Calculations on Na<sub>2</sub>ScMnSe<sub>4</sub> (sodium scandium manganese selenide) (P2/m) with M06-SX yield a magnetic moment of 4.0 μB/formula unit.
Calculations on HfTiMoS<sub>6</sub> (hafnium titanium molybdenum sulfide) (R3) with DFT-LDA yield a magnetic moment of 0.00 μB per formula unit.
With r2SCAN meta-GGA, we obtain for RaSr<sub>2</sub>NiO<sub>5</sub> (radium strontium nickel oxide) (Immm) a magnetic moment of 0.01 μB per formula unit.
Calculations on MnCrCo<sub>2</sub>Ge<sub>2</sub> (manganese chromium cobalt germanide) (C2/m) with N12 (remark: another spin order may be lower) yield a total magnetic moment of 5.39 μB per formula unit.
Calculations on PbFe<sub>2</sub>O<sub>4</sub> (lead iron oxide) (Ama2) with HSE06 hybrid DFT yield a total magnetic moment of 0.00 μB per formula unit.
Calculations on Na3MnH6 (R-3) with DFT-LDA (remark: another spin order may be lower) yield a magnetic moment of 2.0 μB per formula unit.
Calculations on La<sub>3</sub>O<sub>4</sub>Br (P4/mmm) with r2SCAN meta-GGA yield a total spin moment per formula unit of 0.00 μB.
Calculations on intermetallic Mn<sub>5</sub>Al<sub>3</sub> (Im-3m) with PBEsol+SOC (remark: another spin order may be lower) yield a magnetic moment of 13.48 μB per formula unit.
With r2SCAN meta-GGA, we obtain for Sc<sub>3</sub>Cu<sub>4</sub>Ge<sub>4</sub> (scandium copper germanide) (Immm) a total magnetic moment of 0.00 μB per formula unit.
With DFT (PBE), we obtain for CdI2-type CoBr<sub>2</sub> (remark: other calculations of this phase find no net moment) a total spin moment of 2.96 μB/formula unit.
With DFT (PBEsol), we obtain for intermetallic MgNi<sub>5</sub> (P-62m) (remark: another spin order may be lower) a total magnetic moment of 1.92 μB per formula unit.
Calculations on CaCrF<sub>5</sub> (calcium chromium fluoride) (C2/c) with r2SCAN meta-GGA (remark: other calculations of this phase find no net moment) yield a magnetic moment of 3.00 μB/formula unit.
Calculations on α-NaFeO<sub>2</sub> with r2SCAN meta-GGA (remark: not the ground state) yield a total spin moment of 5.0 μB/formula unit.
With r2SCAN meta-GGA, we obtain for Rb3Au2 (P4/mbm) a net moment of 0.43 μB/formula unit.
With r2SCAN meta-GGA, we obtain for Ca2WAl (Pmma) a magnetic moment of 0.00 μB per formula unit.
Calculations on Eu<sub>3</sub>S<sub>4</sub> (europium sulfide) (I-43d) with rev-vdW-DF2 yield a net moment per formula unit of 19.00 μB.
With r2SCAN meta-GGA, we obtain for La<sub>2</sub>CoIr<sub>3</sub>Si<sub>4</sub> (lanthanum cobalt iridium silicide) (P-4m2) a total spin moment per formula unit of 0.00 μB.
Calculations on VWSe<sub>2</sub>Te<sub>2</sub> (P-6m2) with DFT-LDA (remark: another spin order may be lower) yield a magnetic moment of 0.57 μB/formula unit.
Calculations on double perovskite Ba₂MnWO₆ (#225) with PBEsol+U (remark: not the ground state) yield a magnetic moment of 5.0 μB/formula unit.
With r2SCAN+rVV10, we obtain for CdBe<sub>4</sub>Te<sub>5</sub> (cadmium beryllium telluride) (P-4m2) a net moment per formula unit of 0.00 μB.
With HSE06 hybrid DFT, we obtain for Th<sub>2</sub>SbON (Cmme) a total magnetic moment of 0.00 μB per formula unit.
Calculations on Sb<sub>3</sub>Te<sub>2</sub> (C2/m) with r2SCAN+D4 yield a net moment of 0.00 μB/formula unit.
With r2SCAN meta-GGA, we obtain for NbMo<sub>3</sub>O<sub>11</sub> (niobium molybdenum oxide) (Cm) a net magnetic moment of 0.00 μB/formula unit.
Calculations on CaCrF<sub>6</sub> (calcium chromium fluoride) (R-3) with DFT (PBEsol) yield a magnetic moment of 2.0 μB/formula unit.
With r2SCAN+rVV10, we obtain for LiPu<sub>2</sub>Br<sub>6</sub> (lithium plutonium bromide) (P-31m) a total spin moment of 11.00 μB per formula unit.
Calculations on FePdSn4 (I422) with r2SCAN meta-GGA (remark: another spin order may be lower) yield a magnetic moment per formula unit of 1.77 μB.
Calculations on intermetallic Mo<sub>3</sub>Co<sub>2</sub>Ni (P-6m2) with PBEsol+SOC (remark: another spin order may be lower) yield a total magnetic moment of 0.97 μB per formula unit.
Calculations on SrZnSi (P63/mmc) with DFT (PBEsol) yield a net magnetic moment of 0.00 μB/formula unit.
Calculations on AgGaGeSiP<sub>4</sub> (I-4) with r2SCAN+rVV10 yield a magnetic moment of 0.00 μB/formula unit.
With r2SCAN0, we obtain for NaCaP (sodium calcium phosphide) (P-62m) a magnetic moment of 0.00 μB per formula unit.
With r2SCAN meta-GGA, we obtain for intermetallic Zr<sub>4</sub>FeCo (I422) a total magnetic moment of 0.00 μB/formula unit.
With r2SCAN meta-GGA, we obtain for Sc<sub>4</sub>SbTe<sub>3</sub> (P6<sub>3</sub>/mmc) a total magnetic moment of 0.00 μB per formula unit.